Computed values

Task: estimate the HISS result for AuPd2W3Hf6 [Cmmm].
Answer: unit cell volume (Z = 2) 443.4 Å³ and volume per atom 18.47 Å³

Task: estimate the DFT-PBE result for ZnHgTe2 [R3m].
Answer: unit cell volume (hexagonal axes) 395.2 Å³ and number of formula units Z 3

Q: What does revPBE give for Ni3Pt3CoPd [P-4m2]?
A: The volume of the conventional unit cell (8 atoms) is 108.7 Å³.

Task: estimate the DFT-r2SCAN result for ZnRhRuV [F-43m].
Answer: unit cell volume 211.8 Å³ and number of formula units Z 4

Task: estimate the DFT-PBEsol result for Pd3GeSe5 [R3].
Answer: cell volume (hexagonal axes, Z = 3) 513.1 Å³

Q: What does DFT-r2SCAN give for In3YN4 [Pm-3m]?
A: The conventional cell volume is 106.0 Å³ and the number of formula units Z is 1.

Q: What does PET-OMat-S (machine-learned potential) give for FeTi2Hf [P4/mmm]?
A: The conventional cell volume is 64.66 Å³ and the number of atoms in the cell is 4.

Task: estimate the DFT-PBEsol result for Pb5Se4Te [C2/m].
Answer: cell volume V 587.0 Å³ and number of atoms in the cell 20